Computed values

Formula; Symmetry; Functional; Result
elpasolite K₂NaScF₆; -; r2SCAN+rVV10; "volume of the unit cell 585.6 Å³; number of formula units Z 4"
Cd5 Mg1 S3 Se3; P3m1; HSE06; volume of the unit cell (Z = 1) 321.0 Å³